Computed values

| Formula | Space group | Functional | Result |
|---|---|---|---|
| BiP$_3$ | R3, #146 | PBEsol | unit-cell volume (hexagonal axes, 12 atoms) 277.1 Å³ |
| YbPdIn | P$\bar{6}$2m, #189 | r2SCAN | unit-cell volume 196.8 Å³; number of formula units Z 3 |
| InGa$_2$AlP$_4$ | P$\bar{4}$m2, #115 | GFN1-xTB (tight binding) | unit-cell volume 183.3 Å³; number of formula units Z 1 |
| cadmium(II) chloride | R$\bar{3}$m, #166 | PET-OMat-S+D3(BJ) (machine-learned potential) | unit-cell volume (hexagonal axes) 226.8 Å³; number of formula units Z 3 |